Calculated properties

r2SCAN gives Mn2FeB2 (Pmmn) a unit cell volume (Z = 2) of 90.20 Å³. r2SCAN predicts that LaRhIn2 (Cmcm) has a cell volume V of 371.7 Å³ and a number of atoms in the cell of 16. PET-OMat-S (machine-learned potential) gives trigonal WVC$_{2}$ (P31m, No. 157) a cell volume of 126.9 Å³ and a number of atoms in the cell of 12. PBEsol predicts that Mg4ZnS4Te (Imm2) has a unit cell volume of 473.8 Å³, a number of formula units Z of 2 and a volume per atom of 23.69 Å³. HISS+SOC gives tetragonal Sr$_{2}$CuInO$_{3}$Te (P4/nmm, No. 129) a volume of the unit cell of 285.5 Å³, a number of atoms in the cell of 16 and a volume per atom of 17.84 Å³. r2SCAN predicts that double perovskite Ba$_{2}$ScSbO$_{6}$ has a conventional cell volume (40 atoms) of 555.6 Å³. PBE predicts that trigonal RuPt$_{2}$ (P$\bar{3}$m1, No. 164) has a volume of the conventional unit cell of 44.97 Å³ and a number of formula units Z of 1. optB86b-vdW predicts that monoclinic Ag$_{2}$HgSe$_{2}$ (P2$_{1}$/c, No. 14) has a unit cell volume (Z = 2) of 227.2 Å³ and a volume per atom of 22.72 Å³. PBE gives orthorhombic Cs$_{2}$TiO$_{3}$ (Cmcm, No. 63) a volume of the unit cell of 580.1 Å³ and a number of atoms in the cell of 24. BEEF-vdW gives trigonal Ta$_{5}$Cr (P$\bar{3}$m1, No. 164) a unit-cell volume (Z = 1) of 103.8 Å³. OFR2 gives monoclinic Na$_{2}$CdGe$_{2}$S$_{6}$ (Cc, No. 9) a unit cell volume of 1041 Å³ and a number of formula units Z of 4. PBEsol gives tetragonal RbKPb$_{2}$Sb$_{2}$ (P4mm, No. 99) a cell volume V of 233.3 Å³ and a number of formula units Z of 1. r²SCAN+rVV10 predicts that monoclinic Cu$_{2}$ZnSiTeSe$_{3}$ (Cm, No. 8) has a unit-cell volume (16 atoms) of 353.8 Å³. r²SCAN+rVV10 gives triclinic C$_{14}$H$_{18}$N$_{2}$OS (P$\bar{1}$, No. 2) a unit cell volume of 637.9 Å³ and a number of formula units Z of 2. PBE+D3(BJ) predicts that monoclinic ordered In$_{0.8}$Ga$_{0.2}$As$_{0.4}$Sb$_{0.6}$ (Cm, No. 8) has a cell volume of 628.4 Å³ and a number of atoms in the cell of 20. r2SCAN predicts that monoclinic RbZn$_{2}$VMoO$_{8}$ (C2/c, No. 15) has a unit cell volume of 1894 Å³, a number of atoms in the cell of 104 and a volume per atom of 18.21 Å³. PBEsol predicts that hexagonal V$_{3}$Ge (P6$_{3}$/mmc, No. 194) has a unit cell volume (Z = 2) of 105.8 Å³ and a volume per atom of 13.23 Å³. r2SCAN gives trigonal TlMnSbI$_{6}$ (P312, No. 149) a unit cell volume (9 atoms) of 385.2 Å³. mBEEF gives tetragonal VAu (P4/mmm, No. 123) a volume of the unit cell of 29.59 Å³ and a number of atoms in the cell of 2. PBE predicts that tetragonal RhO$_{2}$ (P4$_{2}$/mnm, No. 136) has a cell volume V of 63.98 Å³ and a number of formula units Z of 2. PBEsol+D3(BJ) predicts that monoclinic InAuI$_{2}$ (C2/m, No. 12) has a unit cell volume of 274.1 Å³ and a number of formula units Z of 2. LDA gives GdAg2 (I4/mmm) a unit-cell volume (Z = 2) of 121.0 Å³. SCAN gives monoclinic ordered Hg$_{0.5}$Zn$_{0.5}$S$_{0.75}$Te$_{0.25}$ (Cm, No. 8) a cell volume of 391.1 Å³, a number of atoms in the cell of 16 and a volume per atom of 24.44 Å³. PBEsol predicts that orthorhombic Ni$_{5}$Sn (Cmmm, No. 65) has a conventional cell volume (Z = 2) of 140.7 Å³. HSE06 gives orthorhombic LiFeF$_{4}$ (Pbcn, No. 60) a cell volume V (Z = 4) of 250.6 Å³. r2SCAN gives LuAu2GaS4 (I-4) a unit-cell volume (16 atoms) of 368.2 Å³ and a volume per atom of 23.01 Å³. r2SCAN predicts that tetragonal Ni$_{2}$Sc$_{3}$B$_{2}$N$_{3}$ (I4/mmm, No. 139) has a unit cell volume (Z = 2) of 206.8 Å³. r²SCAN+D4 gives Ge8AsTe (Cmc21) a cell volume V (80 atoms) of 2008 Å³. r2SCAN predicts that trigonal SrMgPd$_{2}$Zn$_{2}$ (P$\bar{3}$m1, No. 164) has a cell volume (Z = 1) of 120.9 Å³. PBE gives orthorhombic CoIrGeSi (Pmm2, No. 25) a cell volume V of 53.66 Å³ and a number of atoms in the cell of 4. PBEsol predicts that Cu9Se8 (Fm-3m) has a unit cell volume (68 atoms) of 1246 Å³. r²SCAN+rVV10+SOC gives rhombohedral Rb$_{5}$AgAs$_{2}$ (R$\bar{3}$m, No. 166) a volume of the conventional unit cell (hexagonal axes, 24 atoms) of 844.5 Å³.